First-principles data

Crystal & Space group & Functional & Maximum volumetric magnetic entropy change for a field change of 5 T [mJ/(cm³ K)] & Peak magnitude of ΔS$_M$ for μ₀ΔH = 5 T [J/(kg K)] \\
\hline
CdCr$_2$Te$_4$ & Fd$\bar{3}$m & classical Monte Carlo in a field (on HSE06's couplings and r2SCAN's moments) & 14.7 & 2.4 \\